r2SCAN meta-GGA run on LuMnNi4 (P63mc) finished: cell volume = 159.0 Å³, number of formula units Z = 2